[r²SCAN+rVV10] rhombohedral Na₃CmCl₆ (space group #146): cell volume (hexagonal axes) = 780.0 Å³, number of atoms in the cell = 30
[r²SCAN] hexagonal YAuGe (space group #186): cell volume (Z = 2) = 125.5 Å³
[r²SCAN] Au2Cu2SnBi (space group Cmcm): cell volume (Z = 4) = 460.5 Å³
[r²SCAN+rVV10] orthorhombic SrB₂Se₆ (space group #64): cell volume = 877.7 Å³, number of formula units Z = 4, volume per atom = 24.38 Å³